According to r²SCAN+U+rVV10, CoTl3Na3Br8 (R-3m, no. 166) has a bromine 4p band centre (filled states only, valence band top at zero) of -1.90 eV.